DFT results

compound  space group  theory  result
hexagonal Rh6NbZr  No. 194  DFT-r2SCAN  states at the Fermi level per eV per atom of its element (Zr 4d) 0.38; states at the Fermi level per eV per atom of its element (Nb 4d) 0.41; states at the Fermi level per eV per atom of its element (Rh 4d) 0.69
tetragonal PtPd3La2Si4  No. 115  DFT-r2SCAN  states at the Fermi level per eV per atom of its element (La 5d) 0.76; states at the Fermi level per eV per atom of its element (La 4f) 0.085; states at the Fermi level per eV per atom of its element (Pd 4d) 0.23; states at the Fermi level per eV per atom of its element (Pt 5d) 0.50; states at the Fermi level per eV per atom of its element (Si 3p) 0.42
tetragonal Ag4PdSc5  No. 123  DFT-r2SCAN  states at the Fermi level per eV per atom of its element (Sc 3d) 0.85; states at the Fermi level per eV per atom of its element (Pd 4d) 0.17; states at the Fermi level per eV per atom of its element (Ag 4d) 0.063
tetragonal Cu2RhY3  No. 123  DFT-r2SCAN  states at the Fermi level per eV per atom of its element (Y 4d) 0.69; states at the Fermi level per eV per atom of its element (Rh 4d) 0.67; states at the Fermi level per eV per atom of its element (Cu 3d) 0.097
VNiB  Cmcm  DFT-r2SCAN  states at the Fermi level per eV per atom of its element (V 3d) 0.98; states at the Fermi level per eV per atom of its element (Ni 3d) 0.68; states at the Fermi level per eV per atom of its element (B 2p) 0.062
orthorhombic Ag2Tl2F7  No. 65  DFT-r2SCAN  states at the Fermi level per eV per atom of its element (Tl 6s) 0.28; states at the Fermi level per eV per atom of its element (Tl 6p) 0.035; states at the Fermi level per eV per atom of its element (Ag 4d) 0.010; states at the Fermi level per eV per atom of its element (F 2p) 0.053
cubic GaCo4Zr  No. 216  DFT-r2SCAN  states at the Fermi level per eV per atom of its element (Zr 4d) 0.83; states at the Fermi level per eV per atom of its element (Co 3d) 1.51; states at the Fermi level per eV per atom of its element (Ga 4s) 0.044; states at the Fermi level per eV per atom of its element (Ga 4p) 0.88
monoclinic Ga2RhLa  No. 11  DFT-r2SCAN  states at the Fermi level per eV per atom of its element (La 5d) 0.66; states at the Fermi level per eV per atom of its element (La 4f) 0.073; states at the Fermi level per eV per atom of its element (Rh 4d) 0.34; states at the Fermi level per eV per atom of its element (Ga 4s) 0.064; states at the Fermi level per eV per atom of its element (Ga 4p) 0.35
orthorhombic GaInLa  No. 74  DFT-r2SCAN  states at the Fermi level per eV per atom of its element (La 5d) 0.87; states at the Fermi level per eV per atom of its element (La 4f) 0.063; states at the Fermi level per eV per atom of its element (In 5s) 0.009; states at the Fermi level per eV per atom of its element (In 5p) 0.21; states at the Fermi level per eV per atom of its element (Ga 4s) 0.018; states at the Fermi level per eV per atom of its element (Ga 4p) 0.20
CaGaGe  C2/m  DFT-r2SCAN  states at the Fermi level per eV per atom of its element (Ca 3d) 0.20; states at the Fermi level per eV per atom of its element (Ga 4s) 0.066; states at the Fermi level per eV per atom of its element (Ga 4p) 0.16; states at the Fermi level per eV per atom of its element (Ge 4s) 0.029; states at the Fermi level per eV per atom of its element (Ge 4p) 0.16
tetragonal AuPt2Y  No. 123  DFT-r2SCAN  states at the Fermi level per eV per atom of its element (Y 4d) 0.071; states at the Fermi level per eV per atom of its element (Pt 5d) 0.090; states at the Fermi level per eV per atom of its element (Au 5d) 0.12
tetragonal Al5PdCa  No. 123  DFT-r2SCAN  states at the Fermi level per eV per atom of its element (Ca 3d) 0.31; states at the Fermi level per eV per atom of its element (Pd 4d) 0.12; states at the Fermi level per eV per atom of its element (Al 3p) 0.23